First-principles data

## BaLa₃Al₄O₁₂ (Im-3m)
r2SCAN results
unit-cell volume (Z = 2): 444.4 Å³
volume per atom: 11.11 Å³

## U₂Co₃IrP₄ (P-4m2)
r2SCAN results
unit-cell volume (10 atoms): 145.0 Å³

## AlN
PBEsol results
unit-cell volume: 42.11 Å³
number of atoms in the cell: 4

## D023-ZrGa₃
PET-MAD-S 1.6 (machine-learned potential) results
unit-cell volume: 273.4 Å³
number of atoms in the cell: 16

## Cu₂Si (Cmcm)
LDA results
unit-cell volume (Z = 4): 138.8 Å³
volume per atom: 11.57 Å³

## SnS (P2₁3)
r2SCAN+rVV10 results
unit-cell volume (Z = 20): 1084 Å³

## YFe8Al4 (I4/mmm)
r2SCAN results
unit-cell volume (26 atoms): 363.5 Å³

## Pd₅Se (P-1)
HSE06 results
unit-cell volume (6 atoms): 91.75 Å³
volume per atom: 15.29 Å³

## SrRu2Se6 (P-31m)
PET-OMAD-S (machine-learned potential) results
unit-cell volume (Z = 1): 199.9 Å³

## MgZr3N (Pmmm)
HSE06 results
unit-cell volume: 95.07 Å³
number of atoms in the cell: 5

## PdGe (P213)
PET-OMAD-S (machine-learned potential) results
unit-cell volume: 122.3 Å³
number of atoms in the cell: 8
volume per atom: 15.28 Å³

## HgZn₂SSe₂ (P1)
r2SCAN+SOC results
unit-cell volume (6 atoms): 141.0 Å³
volume per atom: 23.50 Å³

## Ca₄Pd₂CuAgP₄ (Imm2)
PET-OMat-S (machine-learned potential) results
unit-cell volume (24 atoms): 483.2 Å³
volume per atom: 20.13 Å³

## cubic Li₃Bi
revPBE+D3(BJ) results
unit-cell volume: 270.4 Å³
number of atoms in the cell: 16
volume per atom: 16.90 Å³

## LiAgF2 (Pmn21)
PBE results
unit-cell volume (Z = 2): 108.9 Å³

## NbVO₅ (Ama2)
MACE-MPA-0 (machine-learned potential) results
unit-cell volume (Z = 4): 594.2 Å³

## InGaPAs (I2₁2₁2₁)
PBE results
unit-cell volume: 398.8 Å³
number of formula units Z: 4

## HgGe₃Si₄As₂ (P-3m1)
r2SCAN+rVV10 results
unit-cell volume (Z = 2): 463.6 Å³

## NiAg5 (Cmmm)
EAM (force field) results
unit-cell volume: 195.3 Å³
number of atoms in the cell: 12

## Ti3AlC (Pm-3m)
r2SCAN+rVV10 results
unit-cell volume (Z = 1): 72.00 Å³
volume per atom: 14.40 Å³

## Pd₃Fe₂PtO₈ (P-1)
PBE+U results
unit-cell volume: 162.3 Å³
number of atoms in the cell: 14
volume per atom: 11.59 Å³

## Zr₂PbO₃ (P-6m2)
PBE results
remark: doubtful: it relaxed to a cell whose proportions differ from the given one's by over 8%
unit-cell volume: 101.1 Å³
number of formula units Z: 1

## Ba₅Si₂N₆ (P2₁2₁2₁)
r2SCAN results
unit-cell volume: 980.7 Å³
number of atoms in the cell: 52
volume per atom: 18.86 Å³

## Na₂TiNiH₆ (P4/mmm)
r2SCAN+rVV10 results
unit-cell volume: 92.00 Å³
number of atoms in the cell: 10